Computed values

HSE06 run on Y₃Pt₂Ni, (110)-oriented slab, around 12 Å thick, {110} surface in the parent cubic setting finished: work function = 3.20 eV
r²SCAN+rVV10 run on Ba2AuZrS5 in Cmc21 finished: shear modulus = 22.5 GPa, Young's modulus = 58.6 GPa, Poisson ratio = 0.30, density = 5.33 g/cm³, hydrostatic bulk modulus = 46.5 GPa, universal anisotropy index = 1.5